r2SCAN meta-GGA predicts that rhombohedral Mg2CdZn2O5 [R3m] has a cell volume V (hexagonal axes) of 378.6 Å³ and a number of atoms in the cell of 30. r2SCAN+rVV10 gives monoclinic TlCrSnS4 [Pm] a cell volume V of 169.5 Å³, a number of atoms in the cell of 7 and a volume per atom of 24.22 Å³. B3LYP predicts that defect stannite HgIn2Te4 has a cell volume (Z = 2) of 542.9 Å³. r2SCAN meta-GGA predicts that Ti2NbSn [Cmcm] has a volume of the unit cell of 288.0 Å³, a number of formula units Z of 4 and a volume per atom of 18.00 Å³. PET-MAD-S 1.6 (machine-learned potential) gives orthorhombic Ag3Cu3Sn2 [Pmm2] a unit cell volume (Z = 1) of 132.3 Å³. vdW-DF2 gives W2Ru2CN [Pm] a volume of the unit cell (6 atoms) of 77.43 Å³ and a volume per atom of 12.90 Å³. r2SCAN+D4 gives monoclinic PtICl [C2/c] a unit cell volume of 703.0 Å³ and a number of formula units Z of 8. MS2 gives tetragonal VNi2Ga [P4/mmm] a volume of the unit cell of 46.58 Å³ and a number of formula units Z of 1. GAM gives cubic SrHfPb2O6 [F-43m] a cell volume V of 604.4 Å³ and a number of formula units Z of 4. MS2 gives blue gold (AuIn2) a volume of the unit cell of 275.2 Å³ and a number of formula units Z of 4. r2SCAN meta-GGA predicts that tetragonal Pb2BiO6 [P42/mnm] has a volume of the conventional unit cell of 261.4 Å³, a number of formula units Z of 2 and a volume per atom of 14.52 Å³. r2SCAN meta-GGA predicts that tetragonal Sc3Ni2Hg [P4/mmm] has a conventional cell volume of 104.9 Å³ and a number of formula units Z of 1.